Simulation summary

| Formula | Symmetry | Theory | Remark | Result |
|---|---|---|---|---|
| GaSc2Al3N6 | Amm2 | PET-OMAD-S+D3(BJ) (machine-learned potential) | - | conventional cell volume (Z = 2) 224.0 Å³; volume per atom 9.334 Å³ |
| Cr7LaO12 | Im-3 | GGA-PBEsol | - | conventional cell volume 397.3 Å³; number of atoms in the cell 40 |
| Ag2Au4Y | I4/mmm | HSE12s | - | conventional cell volume (Z = 2) 274.6 Å³; volume per atom 19.61 Å³ |
| AgCa2GaTe4 | I-42m | GGA-PBEsol | - | conventional cell volume (16 atoms) 576.9 Å³ |
| FeN2Ta | P-6m2 | GGA-PBE | - | conventional cell volume 41.15 Å³; number of formula units Z 1; volume per atom 10.29 Å³ |
| Mn2Hg2STe3 | R3m | GGA-PBEsol | not the ground state | conventional cell volume (hexagonal axes) 717.2 Å³; number of formula units Z 3; volume per atom 29.88 Å³ |
| CsSe4TlY2 | P-6m2 | GGA-PBEsol | - | conventional cell volume (Z = 1) 235.6 Å³ |
| MgGaN | P4/nmm | GGA-PBEsol | - | conventional cell volume (Z = 2) 74.93 Å³; volume per atom 12.49 Å³ |
| Si2Sn | Fm-3m | GFN1-xTB (tight binding) | - | conventional cell volume 261.9 Å³; number of atoms in the cell 12 |
| Sc3NiRh2In3 | P-62m | r²SCAN | - | conventional cell volume (9 atoms) 164.8 Å³ |
| cubic inverse perovskite Ba3NSb | - | GGA-PBE | - | conventional cell volume 168.8 Å³; number of formula units Z 1 |
| AgCuIn | P-6m2 | GGA-PBEsol | - | conventional cell volume (Z = 4) 200.0 Å³; volume per atom 16.66 Å³ |
| AsNbOs | F-43m | MACE-MPA-0 (machine-learned potential) | - | conventional cell volume 218.6 Å³; number of atoms in the cell 12 |
| Sr2CaSbBrCl2 | P4/mmm | PBEsol+D3 | - | conventional cell volume 230.2 Å³; number of formula units Z 1 |
| BN2Sc | Amm2 | rev-vdW-DF2 | - | conventional cell volume (24 atoms) 244.6 Å³ |
| CsRbAu2Cl2F4 | Cm | rev-vdW-DF2 | - | conventional cell volume 511.0 Å³; number of formula units Z 2 |